At the SevenNet-0 (machine-learned potential) level, hexagonal SrCo<sub>3</sub>Ga<sub>2</sub> (space group P6/mmm) shows a cell volume per atom of 16.0 Å³ per atom.
At the r²SCAN+rVV10 level, orthorhombic BaSrSnSe<sub>4</sub> (space group Ama2) shows a hole effective mass along the b axis of 1.1 m_e, a hole effective mass along [001] of 1.4 m_e and a hole eff. mass (a direction) of 1.5 m_e.
According to r²SCAN+rVV10, 3R-GaSe has a mean coefficient of linear thermal expansion at 100 K of 6.7 ppm/°C, a mean coefficient of linear thermal expansion at 200 K of 9.1 ppm/°C, a mean coefficient of linear thermal expansion at 300 K of 9.8 ppm/°C, a mean coefficient of linear thermal expansion at 400 K of 10.0 ppm/°C, a mean coefficient of linear thermal expansion at 500 K of 10.1 ppm/°C and a mean coefficient of linear thermal expansion at 700 K of 10.2 ppm/°C. Experiment gives GaSe (phase not stated) a linear thermal expansion coefficient of 10.8 10⁻⁶/K (single crystal, 300 K).
At the r²SCAN level, tetragonal Fe<sub>2</sub>NiGaN (space group P4/mmm) shows an incompressibility of 179 GPa.
According to r²SCAN, cubic Co<sub>7</sub>NiSi<sub>16</sub> (space group Fm-3m) has a cell volume per atom of 12.5 Å³ per atom.
According to r²SCAN+U, monoclinic BiMnO<sub>3</sub> (space group Cc) (remark: with spin-orbit coupling) has an energy above the convex hull of competing phases of 32 meV atom⁻¹.
At the r²SCAN level, a (001)-oriented orthorhombic ordered Rb<sub>0.5</sub>Li<sub>0.5</sub>Br surface (space group Immm) (7.7 Å thick layer) shows a VBM depth below vacuum of 6.45 eV.
According to PET-MAD-S 1.6 (machine-learned potential), hexagonal RuAl<sub>3</sub> (space group P6<sub>3</sub>/mmc) has a cell volume per atom of 15.2 Å³ per atom.
At the MACE-MPA-0 (machine-learned potential) level, rhombohedral Zr<sub>5</sub>S<sub>8</sub> (space group R-3m) shows a cell volume per atom of 21.3 Å³ per atom.
According to r²SCAN+rVV10, orthorhombic AlSiP (space group Pmn2<sub>1</sub>) has a modulus of rigidity of 55 GPa and a Young's modulus of 138 GPa.
At the r²SCAN level, the (0001) surface of Hf11N12 (space group R-3m) (remark: on (0001), O next to Hf, H to N) shows a r2SCAN dissociative adsorption energy of H<sub>2</sub>O (adjacent fragments) of -1.67 eV.
According to r²SCAN, orthorhombic CaMgAg (space group Pnma) has an electron-phonon coupling strength of 0.24, a share of the total EPC constant due to the three lowest-frequency phonon branches of 21 %, a superconducting critical temperature T<sub>c</sub> of 0.00 K, a superconducting Tc from anisotropic theory of 0.00 K, a γ (with electron-phonon mass enhancement) of 4.5 mJ/(K² mol of formula units) and a spin-summed Fermi-level DOS of 0.51 per eV per atom.
At the GGA-PBEsol level, monoclinic Mg<sub>4</sub>Bi<sub>3</sub>SbO<sub>14</sub> (space group C2/m) shows a density of states within about 0.4 eV of the Fermi energy of 0.247 states/eV per atom.
According to PET-OMat-S (machine-learned potential), tetragonal TaW<sub>5</sub>Mo<sub>2</sub> (space group I4/mmm) has a ΔE<sub>f</sub> of -0.05 eV/atom.
At the r²SCAN level, tetragonal La<sub>6</sub>SnBi (space group P4/mmm) shows a C<sub>11</sub> of 67.0 GPa, a C<sub>12</sub> of 33.6 GPa, a C<sub>13</sub> of 33.9 GPa, a C<sub>33</sub> of 66.7 GPa, a C<sub>44</sub> of 30.0 GPa and a C<sub>66</sub> of 29.9 GPa.
At the r²SCAN+rVV10 with HSE06 band edges level, a Se antisite on the W site in monoclinic ordered WSe<sub>0.5</sub>S<sub>1.5</sub> (space group Pm) (1a (0, 0, 0), allowed μ<sub>i</sub> giving the lowest defect ΔH<sub>f</sub>) shows a midgap formation energy of 3.87 eV.